Calculated properties

When InCs₂O₂ [Ibam] is calculated with r2SCAN+rVV10, the volume of the conventional unit cell (Z = 4) is 507.0 Å³ and the volume per atom is 25.35 Å³.
We ran r2SCAN+U on MnCeTeO₆ [P-31c] and found that its unit cell volume (Z = 2) is 235.4 Å³.
We ran EAM (force field) on CuW [P4/nmm] (remark: doubtful: it relaxed to a cell whose proportions differ from the given one's by over 8%) and found that its conventional cell volume (Z = 2) is 58.18 Å³.
We ran DFT (r2SCAN) on RhCoTi₄ [P4/mmm] and found that its unit cell volume (6 atoms) is 88.08 Å³.
When Mg₃Ge₂O₇ [Cmc2₁] is calculated with MACE-MPA-0 (machine-learned potential), the cell volume (48 atoms) is 473.5 Å³ and the volume per atom is 9.865 Å³.
We ran DFT (r2SCAN) on ordered PbGe₀.₅Si₃.₅ [R3m] and found that its unit cell volume (hexagonal axes) is 715.6 Å³ and its number of atoms in the cell is 30.
We ran DFT (PBEsol) on Cu2ZnGeSTe3 [Amm2] and found that its volume of the unit cell is 781.2 Å³, its number of atoms in the cell is 32 and its volume per atom is 24.41 Å³.
We ran DFT (r2SCAN) on SiGe [R3m] and found that its unit cell volume (hexagonal axes) is 639.0 Å³ and its number of formula units Z is 15.